Simulation summary

crystal & symmetry & method & remark & result \\
\hline
CeOs₂Si₂ & I4/mmm & DFT (PBEsol) & - & net moment 0.00 μB/formula unit \\
W₂CrTe₄Se₂ & P3m1 & N12-SX & another spin order may be lower & net moment per formula unit 2.14 μB \\
Na₅Al₂OsO₈ & C2/m & r2SCAN meta-GGA & - & net moment per formula unit 0.00 μB \\
Hf₂TiZn & P4/mmm & r2SCAN meta-GGA & - & magnetic moment 0.00 μB/formula unit \\
Co₂PtPd & Pmmm & DFT (PBEsol) & another spin order may be lower & net moment per formula unit 4.38 μB \\
BiIn₂₆N₂₇ & F-43m & r2SCANh & - & total magnetization 0.00 μB per formula unit \\
Ta4MnSi2P & I4/mcm & r2SCAN meta-GGA & - & net magnetisation per formula unit 0.00 μB \\
Sc₃ZnGa₂ & P-3m1 & r2SCAN meta-GGA & - & net magnetic moment 0.00 μB per formula unit \\
triclinic cupric tungstate & P-1 & r2SCAN meta-GGA & not the ground state & net magnetic moment 1.00 μB/formula unit \\
K₂NaAlAs₂ & Ibam & r2SCAN+rVV10 & - & total spin moment per formula unit 0.00 μB \\
CrNbO4 & I-4m2 & LDA+U & - & total spin moment per formula unit 3.0 μB \\
CoCu & Fd-3m & WC & another spin order may be lower & magnetic moment per formula unit 1.58 μB \\
caesium hexafluoroiridate(IV) & P-3m1 & r2SCAN meta-GGA & other calculations of this phase find no net moment & magnetic moment 1.00 μB/formula unit \\
distrontium cerium oxide & I4/mmm & DFT (PBE) & - & net magnetic moment 0.00 μB per formula unit \\
Dy₃CuSiSe₇ & P6₃ & r2SCANh & 4f moments left out & total spin moment 0.00 μB/formula unit \\
Cs₄BiFeO₆ & Pmmn & r2SCAN+U & - & total magnetic moment per formula unit 0.00 μB \\